r2SCAN run on RuIrCu [P4/nmm] finished: smallest copper–copper separation d_min = 2.49 Å, NN Ru–Ir separation = 2.63 Å
r2SCAN+rVV10 run on Na₂(HPO₃F)₂·5H₂O [C2/c] finished: NN H–O separation = 0.97 Å, NN P–O separation = 1.49 Å, NN P–F separation = 1.57 Å, NN Na–O separation = 2.35 Å
r2SCAN run on LaPdPtAl [R3m] finished: NN Pt–Al separation = 2.57 Å, NN Pd–Al separation = 2.62 Å, NN La–Pt separation = 3.15 Å
r2SCAN run on BaMg₂AuSi [I4mm] finished: NN Au–Si separation = 2.60 Å, NN Mg–Si separation = 2.78 Å, NN Ba–Si separation = 3.47 Å